r2SCAN+rVV10 run on MgZn4S4Te (No. 160) finished: hole effective mass (harmonic mean over directions) = 0.326 mₑ
vdW-DF3-opt2 run on Ga2AlB2N5 (No. 160), external pressure of 3 GPa finished: hole effective mass (harmonic mean over directions) = 0.712 mₑ
DFT (PBEsol) run on NaIn2I3 (sodium indium iodide) (No. 71) finished: hole effective mass (harmonic mean over directions) = 0.411 mₑ, G_H = 6.37 GPa, VRH-averaged elastic modulus E = 17.05 GPa, Poisson's ratio (Voigt–Reuss–Hill average) = 0.338, polycrystalline longitudinal elastic wave velocity v_l = 2.361 km/s
r2SCAN+D4 run on Hg2Cd4S3Se3 (P3m1) finished: hole effective mass (harmonic mean over directions) = 0.164 mₑ
rVV10 run on C3H5NS2 (No. 2), external pressure of 1.5 GPa finished: hole effective mass (harmonic mean over directions) = 1.107 mₑ
mBEEF run on HfSn2ZrSe8 (P3m1) finished: hole effective mass (harmonic mean over directions) = 0.336 mₑ
LAK run on Y2ScAlN4 (C2/m) finished: hole effective mass (harmonic mean over directions) = 0.457 mₑ
r2SCAN-L run on hexagonal Al4SiC4, external pressure of 4.5 GPa finished: hole effective mass (harmonic mean over directions) = 1.131 mₑ
DFT-LDA run on HfSn2S5Se (No. 156) finished: hole effective mass (harmonic mean over directions) = 0.301 mₑ
r2SCAN+rVV10 run on AgZnVO4 (silver zinc vanadium oxide) (No. 82) (remark: doubtful) finished: hole effective mass (harmonic mean over directions) = 5.489 mₑ
rVV10 run on La2SeF2Cl2 (No. 166) finished: hole effective mass (harmonic mean over directions) = 0.975 mₑ, G_H = 22.98 GPa, VRH-averaged elastic modulus E = 58.77 GPa, C11 = 126.7 GPa, C12 = 61.58 GPa
DFT (r2SCAN) run on GeMgSe2 (No. 36) (remark: doubtful: it relaxed to a cell whose proportions differ from the given one's by over 8%) finished: hole effective mass (harmonic mean over directions) = 0.483 mₑ